Calculations on Ag₄CuI₅ (space group C2/m, monoclinic) with r2SCAN+rVV10, harmonic yield a single-axis r.m.s. atomic displacement √⟨u²⟩ of Ag at T = 298 K (r2SCAN with van der Waals correction) of 0.198 Å.